Calculated properties

Task: estimate the r2SCAN+rVV10 result for Sr$_{2}$ZnBiAs (P2$_{1}$/m).
Answer: cell volume V (10 atoms) 315.1 Å³ and volume per atom 31.51 Å³

Task: estimate the r2SCAN+rVV10+SOC result for PbCaF$_{4}$ (I4$_{1}$/amd).
Answer: unit-cell volume 362.4 Å³, number of formula units Z 4 and volume per atom 15.10 Å³